DFT results

At the DFT-r2SCAN level, KLi6IrO6 (space group R-3m, #166) shows an rms atomic displacement of potassium per Cartesian direction at 0 K of 0.061 Å, an rms atomic displacement of lithium per Cartesian direction at 0 K of 0.076 Å, an rms atomic displacement of iridium per Cartesian direction at 0 K of 0.026 Å and an rms atomic displacement of oxygen per Cartesian direction at 0 K of 0.055 Å.